When trigonal LiFeAlH₆ (P31c) is calculated with r2SCAN, the decomposition energy per H₂ released is 0.24 eV per molecule and the weight fraction released as H₂ in the first step is 4.73 %. We ran r2SCAN on hexagonal KNiH₃ (P6₃/mmc) and found that its decomposition energy per H₂ released is 0.77 eV per molecule and its weight fraction released as H₂ in the first step is 2.00 %.